Calculated properties

Task: estimate the EAM (force field) result for NiAg₈ (space group I4/mmm, No. 139).
Answer: volume of the conventional unit cell 297.9 Å³ and number of formula units Z 2

Q: What does MACE-MPA-0 (machine-learned potential) give for AlRuSr₂O₆ (space group Fm-3m, No. 225) (remark: not the ground state)?
A: The unit cell volume (Z = 4) is 471.4 Å³ and the volume per atom is 11.78 Å³.

Q: What does MACE-MPA-0 (machine-learned potential) give for Mn₃PtCo₄ (space group R3m, No. 160)?
A: The cell volume (hexagonal axes, 24 atoms) is 292.3 Å³.

Task: estimate the HSE12s result for Pd₃NbTa (space group Cmcm, No. 63).
Answer: conventional cell volume 315.6 Å³ and number of formula units Z 4

Q: What does r2SCAN give for YMn3Pd12 (space group P4/mmm)?
A: The volume of the conventional unit cell (Z = 1) is 247.2 Å³.

Q: What does PET-OMat-S (machine-learned potential) give for Rh₂NdB₂C (space group I4/mmm, No. 139)?
A: The volume of the unit cell (Z = 2) is 153.5 Å³.

Q: What does rSCAN give for B2 OsTi?
A: The unit cell volume is 29.19 Å³, the number of formula units Z is 1 and the volume per atom is 14.60 Å³.

Task: estimate the HISS result for PtSrP₂ (space group P2/m, No. 10).
Answer: unit cell volume (Z = 1) 86.31 Å³